Simulation summary

rhombohedral titanium disulphide in R-3m, vacancy on the sulfur sublattice | DD-RSH-CAM (remark: further charges may be stable) | (2+/+) charge transition level above the VBM: 0.72 eV | (2+/+) charge transition level below the CBM: 0.02 eV | (+/0) charge transition level above the VBM: 0.74 eV | (+/0) charge transition level below the CBM: 0.00 eV